Calculated properties

orthorhombic Cs2SnTe4(210) surface (Pnma); r2SCAN+rVV10; surface energy per unit area 0.3 J/m^2
orthorhombic Rb2KPuO5 (Immm); r2SCAN+U; largest sphere-integrated spin magnetic moment 1.15 Bohr magnetons